Computed values

NiGaO3 (P-1, no. 2) by r²SCAN+U -> bulk modulus B0 210 GPa
ScCo7Ga16 (C2/m, no. 12) by r²SCAN -> bulk modulus B0 106 GPa
Cu2F5 (P-1, no. 2) by r²SCAN -> bulk modulus B0 50 GPa
CrPt2Al4 (R-3m, no. 166) by r²SCAN -> bulk modulus B0 157 GPa
Al2Si2O5(OH)4 (P1) by r²SCAN+rVV10 -> bulk modulus B0 69 GPa [expt.: bulk modulus 47.9 GPa (kaolinite)]
TaNbW2Co8 (P3m1, no. 156) by PBEsol -> bulk modulus B0 293 GPa
Ba3Cd4Au4 (Immm, no. 71) by SevenNet-0 (machine-learned potential) -> bulk modulus B0 40 GPa
Ba2CaPt7B2 (R-3m) by r²SCAN -> bulk modulus B0 131 GPa
permingeatite (Cu3SbSe4) by r²SCAN -> bulk modulus B0 65 GPa
rhombohedral BiAlO3 by r²SCAN -> bulk modulus B0 133 GPa
LaSc2In3Te6 (Cm, no. 8) by PET-OMat-S (machine-learned potential) -> bulk modulus B0 28 GPa
Ge2Te3 (C2/m) by r²SCAN+U+rVV10 -> bulk modulus B0 12 GPa
Fe9Zn (P4/mmm, no. 123) by r²SCAN -> bulk modulus B0 163 GPa
MgCr6Ge6 (Amm2, no. 38) by r²SCAN -> bulk modulus B0 89 GPa
Y10BC (C2/m, no. 12) by SevenNet-l3i5 (machine-learned potential) -> bulk modulus B0 45 GPa
La3InHf5Se3S10 (C2/m, no. 12) by r²SCAN -> bulk modulus B0 47 GPa
YAsS4 (P-1, no. 2) by PET-OMAD-S+D3(BJ) (machine-learned potential) -> bulk modulus B0 28 GPa
Ti4Zn (I4/mmm) by HSEsol (remark: doubtful: it relaxed to a cell whose proportions differ from the given one's by over 8%) -> bulk modulus B0 129 GPa
Ba5Ta4O14 (Cmmm, no. 65) by r²SCAN -> bulk modulus B0 144 GPa
K2EuNb5O15 (Pbam) by r²SCAN -> bulk modulus B0 160 GPa
Cu4Zn3 (Immm, no. 71) by r²SCAN -> bulk modulus B0 138 GPa
Cu2ZnO4 (I41/a, no. 88) by r²SCAN -> bulk modulus B0 146 GPa
MnFe3Ni12 (P4/mmm, no. 123), in the unit cell of MnPd3Ni12 by r²SCAN -> bulk modulus B0 152 GPa
Fe4Co8Ga3Ge (R-3m, no. 166) by r²SCAN -> bulk modulus B0 207 GPa
Ti4Mo3Ir (Pmmm, no. 47) by r²SCAN -> bulk modulus B0 198 GPa
Zr2TaRu6In3 (Cmmm) by HSE06 -> bulk modulus B0 204 GPa
LaNi2Zn10 (Fmmm, no. 69) by r²SCAN -> bulk modulus B0 97 GPa
GaAlB2P4 (Amm2, no. 38) by LDA -> bulk modulus B0 122 GPa
Ag3SbTe4 (Pmn21, no. 31) by r²SCAN+rVV10 -> bulk modulus B0 42 GPa
Au2Ag7PdSn2 (Cm, no. 8) by MACE-MPA-0 (machine-learned potential) -> bulk modulus B0 78 GPa
Os2Al3 (I4/mmm, no. 139) by r²SCAN -> bulk modulus B0 220 GPa
Y3PN5 (I4/mcm, no. 140) by r²SCAN -> bulk modulus B0 167 GPa